Simulation summary

| compound | symmetry | theory | energy above the ground-state hull [meV per atom] | cohesion energy [eV per atom] | Fermi-level density of states [per eV per atom] | band value of the electronic specific heat coefficient [mJ/(mol K²)] | crystallographic density Dx [g/cm^3] | DFT+SOC formation energy [eV per atom] |
|---|---|---|---|---|---|---|---|---|
| NaHg6Tl | P4/mmm | DFT-r2SCAN | 8 | 0.86 | 0.30 | 5.60 | 11.39 | -0.104 |
| WNi15Al4 | P4/mmm | DFT-r2SCAN | 1 | 4.96 | 0.43 | 20.2 | 8.78 | -0.356 |
| MoAm6O12 | R-3 | DFT-r2SCAN | 0.0 | 5.89 | 0.08 | 3.4 | 10.47 | -3.128 |
| AlAu4Pd | Amm2 | DFT-r2SCAN | 61 | 3.81 | 0.35 | 4.98 | 15.46 | -0.262 |